First-principles data

IrNSr3 (#62)
functional: r²SCAN
unit cell volume (Z = 4): 500.8 Å³